Formula & Space group & System & Functional & Remark & Result \\
\hline
Sc2Pd2Pb & P4/mbm & (110) plane strained biaxially by -1.5% & PET-OMAD-S (machine-learned potential) & - & mean atomic volume 19 Å^3/atom \\
Ta3SBr7 & Cm & - & r²SCAN+rVV10 & - & total magnetic moment per atom 0.0 μB/atom \\
Ag9Zn2Sn & P4/mmm & - & DFT-r2SCAN & - & interband part of Im ε(ω) at a photon energy of 3 eV 5.4; interband part of Im ε(ω) at a photon energy of 5 eV 4.1 \\
Fe(CO3)(O2) & P1 & - & r²SCAN+U+rVV10 & - & bulk/shear modulus ratio 2.37; longitudinal wave velocity 5.50 km s⁻¹; transverse elastic wave velocity vt 2.86 km s⁻¹; vm 3.20 km s⁻¹; T_Debye 433 K; κph,min 1.3 W/mK \\
hexagonal MoP & - & calculated at 600 K & DFT-r2SCAN & metallic, and in good metals electrons carry most of the heat; by r2SCAN, their part is 66 W/(m K) at 300 K; the lattice part leaves out scattering by electrons, so may be too high & lattice thermal conductivity κL in the a direction 19 W/mK; LTC along the b-axis 19 W/mK; κL along c 33 W/mK \\
Ni10AlGaAs2 & I4/mmm & - & PBEsol+DMFT & - & max. long-lived d moment (PM state) 0.047 μ_B; maximum instantaneous local moment of a d shell 0.994 μ_B; QP mass enhancement 1.357 \\
Sc5SiS4 & I4/m & - & DFT-r2SCAN & - & ⟨v_F²⟩^(1/2) 0.62 ×10⁶ m/s; ω_log 23 meV; ħω̄_2 26 meV; electron-phonon coupling constant λ times mean square phonon energy 250 meV²; energy below which phonons contribute 50% of the EPC constant λ 22 meV; highest phonon energy ħω_max 49 meV \\
Fe5NiIr4 & P4/mmm & - & DFT-r2SCAN & - & mean Bader charge on iron atoms 0.73 e; mean Bader charge on nickel atoms -0.40 e; mean Bader charge on iridium atoms -0.82 e \\